{"compound": "SiGe", "space_group": "Imm2", "method": "DFT-PBEsol", "conventional cell volume [Å³]": 255.3, "number of formula units Z": 6}
{"compound": "tantalum vanadium germanide TaV2Ge2", "space_group": "P4/mbm", "method": "LAK", "unit cell volume (Z = 2) [Å³]": 152.6}
{"compound": "Ca3Cd4", "space_group": "Immm", "method": "PET-MAD-S 1.6 (machine-learned potential)", "unit cell volume (14 atoms) [Å³]": 390.2}
{"compound": "nickel rhodium boride Ni4Rh3B4", "space_group": "Immm", "method": "DFT-r2SCAN", "cell volume V [Å³]": 211.0, "number of formula units Z": 2}
{"compound": "intermetallic Rh2Pd3", "space_group": "R-3m", "method": "DFT-r2SCAN", "volume of the unit cell (hexagonal axes) [Å³]": 217.2, "number of atoms in the cell": 15}
{"compound": "Hf2TiO6", "space_group": "C2/c", "method": "DFT-r2SCAN", "cell volume V [Å³]": 391.3, "number of atoms in the cell": 36, "volume per atom [Å³]": 10.87}
{"compound": "chalcopyrite CdSiAs2", "method": "r2SCAN+rVV10", "volume of the unit cell (16 atoms) [Å³]": 378.7}
{"compound": "cesium potassium rubidium oxide Cs3KRb2O6", "space_group": "Imm2", "method": "DFT-PBEsol", "unit cell volume [Å³]": 558.4, "number of formula units Z": 2, "volume per atom [Å³]": 23.27}